{"compound": "CsLiGeF6", "space_group": "P312", "system": "on the lattice of RbLiGeF6", "method": "r2SCAN meta-GGA", "softest optical mode frequency at q = 0 (negative if unstable) [1/cm]": 54.82, "⟨ε∞⟩": 2.006, "direction-averaged n(0)": 1.416, "birefringence (ne − no)": 0.010}
{"compound": "CaBePH", "space_group": "P3m1", "method": "derived from diffusion Monte Carlo on cohesion (with LDA's fixed nodes) and from the RPA on formation and cohesion (on r²SCAN's orbitals)", "RPA underestimate of E_coh [eV per atom]": 0.10}